formula & symmetry & theory & maximum phonon frequency ω$_{max}$ at Γ (HSE06, no NAC) [cm^-1] & absolute Raman efficiency of the dominant line above 50 cm⁻¹ at the HSE06 level [10⁻⁹ per cm and steradian] & total Raman dS/dΩ (HSE06, non-LO modes with ω > 50 cm⁻¹) [10⁻⁹ per cm and steradian] & HSE06 area fraction of the strongest peak in the Raman spectrum [%] & ω of the strongest Raman mode in HSE06 [cm^-1] \\
\hline
PbSb2O6-type CaSb2O6 & P-31m & HSE & 682 & 217.7 & 265.1 & 82 & 678 \\